Simulation summary

Calculations on CdSnSbAs in Cc, no. 9 with r2SCAN meta-GGA yield a surface energy of the lowest termination of the easiest face of 0.48 J/m². Calculations on Ca₂Mg₂NiAs₃ in P6₃/mmc, no. 194 with r2SCAN meta-GGA yield a surface energy of the lowest termination of the easiest face of 0.71 J/m² and a work function of the lowest termination of the easiest face of 3.16 eV. With r2SCAN meta-GGA, we obtain for Lu₂Ti₂O₅Se₂ in I4/mmm, no. 139 a surface energy of the lowest termination of the easiest face of 0.09 J/m².